First-principles data

Task: estimate the LDA result for ordered MgS0.25Te0.75 (R3m, no. 160).
Answer: volume 30.1 Å³ per atom

Task: estimate the r²SCAN with HSE06 band edges result for Cd_i in K2Cd(SeO3)2 (R-3m, no. 166) (remark: further charges may be stable).
Answer: emission width at 300 K (hole capture at charge 0) 0.65 eV

Task: estimate the r2SCAN result for Cu4SiP8 (I4_1/a, no. 88) (at 300 K).
Answer: lattice thermal conductivity 1.1 W/(m K), isotopically pure lattice thermal conductivity 1.1 W/(m K), lattice thermal conductivity in 100 nm grains 0.83 W/(m K), lattice thermal diffusivity 0.52 mm²/s, isochoric heat capacity 2.18 MJ/(m³ K) and heat capacity weighted anharmonic linewidth percent of frequency 4.1

Task: estimate the r2SCAN result for Pd6PtAg (Fm-3m, no. 225).
Answer: field gradient Vzz (Pd) -1.77 ×10²¹ V/m², field gradient's asymmetry (Pd) 0.64, quadrupole coupling size (Pd) 28.3 MHz, highest NQR line (Pd) 7.95 MHz, field gradient Vzz (Pt) 0.00 ×10²¹ V/m² and field gradient Vzz (Ag) 0.00 ×10²¹ V/m²

Task: estimate the r²SCAN+rVV10 result for Bi3InS6 (P21/m) (no spin).
Answer: computed band gap 1.47 eV

Task: estimate the a search for surface states (r²SCAN+rVV10) result for ordered In0.875Al0.125Sb (F-43m, no. 216) (remark: a narrow gap among heavy atoms, without spin-orbit coupling).
Answer: computed reach of empty surface states into the gap 0.00 eV, computed reach of filled surface states into the gap 0.00 eV and computed part of the gap that surface states fill 0.00 eV

Task: estimate the r2SCAN result for ScHfPtCu (F-43m, no. 216).
Answer: elastic constant (C11) 197 GPa, elastic constant (C12) 120 GPa and elastic constant (C44) 56.0 GPa

Q: What does r2SCAN give for Y2AgC (R-3m, no. 166)?
A: The unscreened plasma energy of free electrons is 3.61 eV, the least unscreened plasma energy over polarisations is 2.83 eV, the lowest plasmon is 12.08 eV, the sunlight absorbed by an opaque piece is 53 %, the daylight through a 10 nm film is 29 % and the width of hyperbolic range is 0.00 eV.

Task: estimate the r2SCAN result for dolomite-type SrMg(CO3)2.
Answer: mean on site force constant (Sr) 103 N/m, mean on site force constant (Mg) 163 N/m, mean on site force constant (C) 915 N/m and mean on site force constant (O) 402 N/m

Q: What does r²SCAN+rVV10 give for Fm-3m YH2(110) on Pnna SnWO4(010)?
A: The shortest distance across is 2.01 Å and the interface dipole is -2.02 eV.

Q: What does r2SCAN give for Ba2ThPoO6 (R-3, no. 148)?
A: The mean electron mass is 1.00 electron masses.

Task: estimate the HSE06 with spin–orbit coupling result for ordered GeTe0.5Se0.5 (Pm, no. 6).
Answer: undoped Seebeck coefficient (third, 300 K) 148 μV/K, undoped Seebeck coefficient (third, 600 K) -97 μV/K and undoped Seebeck coefficient (third, 900 K) -20 μV/K

Task: estimate the r²SCAN+rVV10 shifted to the HSE06 gap result for C23H14Br2O (P-1).
Answer: refractive index at 589 nm (at 40° from b) 1.70, refractive index at 589 nm (perpendicular to the ab plane) 2.09 and refractive index at 589 nm (at 16° from a) 2.17

Task: estimate the r2SCAN result for ScPdAuGa (F-43m, no. 216).
Answer: mean Bader charge (Sc) 1.65 e, mean Bader charge (Pd) -0.82 e, mean Bader charge (Au) -1.14 e and mean Bader charge (Ga) 0.30 e

Q: What does LDA give for Ge_N in Ba3ZnN2O (P4/mmm, no. 123) (1 in 8) (remark: doubtful: the moment doesn't fit the electron count, so bands are partly filled on this k-mesh)?
A: The net spin moment of the cell is 0.559 μB and the largest spin moment on one atom is 0.235 μB.

Task: estimate the r²SCAN+rVV10 result for C14H8S4 (Cc, no. 9).
Answer: elastic constant (C11) 48.5 GPa, elastic constant (C12) 3.4 GPa, elastic constant (C13) 0.1 GPa, elastic constant (C22) 21.5 GPa, elastic constant (C23) 10.0 GPa and elastic constant (C33) 15.3 GPa

Q: What does r2SCAN give for ZrTaAlC (P6_3mc, no. 186) (remark: metallic, and in good metals electrons carry most of the heat)?
A: The electronic thermal conductivity by Wiedemann Franz at 300 K is 40 W/(m K), the bulk over shear modulus is 1.41, the longitudinal sound speed is 6.29 km/s, the transverse sound speed is 3.80 km/s, the mean sound speed is 4.20 km/s, the Debye temperature is 500 K and the minimum lattice thermal conductivity is 1.2 W/(m K).

Task: estimate the r2SCAN result for Cu3Ag (P4/nmm, no. 129).
Answer: interband ε2 (0.5 eV) 17, interband ε2 (0.75 eV) 12, interband ε2 (1 eV) 5.1, interband ε2 (1.25 eV) 2.3, interband ε2 (1.5 eV) 1.7 and interband ε2 (2 eV) 6.1

Task: estimate the SevenNet-l3i5 (machine-learned potential) result for MnPtO4 (I4_1md, no. 109) (remark: not the ground state).
Answer: volume 10.7 Å³ per atom

Experimentally, VO (Fm-3m) has a density of 5.76 g/cm³ (288 to 298 K).
Task: estimate the r²SCAN+U result for VO (Cmcm, no. 63).
Answer: density 5.55 g/cm³

Task: estimate the r²SCAN+rVV10 result for CsTl2Zn2Cl7 (R32, no. 155).
Answer: band centre from the valence band top (filled shells, Zn 3d) -4.89 eV, electrons per atom (filled shells, Cl 3p) 5.6 and band centre from the valence band top (filled shells, Cl 3p) -1.26 eV

Task: estimate the r2SCAN result for AgScTiS4 (Imma, no. 74).
Answer: shear modulus 26.0 GPa, Young's modulus 70.3 GPa, Poisson ratio 0.35, density 3.78 g/cm³, hydrostatic bulk modulus 78.9 GPa and universal anisotropy index 0.69

Q: What does r²SCAN with spin–orbit coupling give for Bi2MgO6 (P4_2/mnm, no. 136) (remark: The undoped crystal's own electrons and holes change the coefficient by 10 μV/K or more up to 10¹⁹ per cm³ at 300 K, up to 10²⁰ at 600 K and up to 10²⁰ at 900 K, and the second set's often at heavier doping and lower temperature too. Those values, of which some even have their sign reversed, hang on the gap, and on giving electrons and holes the same relaxation time. r2SCAN usually makes a gap too narrow. HSE06 gives these bands a gap of 1.09 eV)?
A: The undoped conductivity over relaxation time (300 K) is 0.099 ×10¹⁸ per Ω m s, the undoped conductivity over relaxation time (600 K) is 0.95 ×10¹⁸ per Ω m s and the undoped conductivity over relaxation time (900 K) is 2.5 ×10¹⁸ per Ω m s.

Q: What does r2SCAN give for CoNi5 (Cmmm, no. 65)?
A: The density of states within about 0.2 eV of the Fermi level is 1.060 states/eV per atom, the spin polarisation near the Fermi level is -73.31 % and the largest spin moment on one atom is 1.927 μB.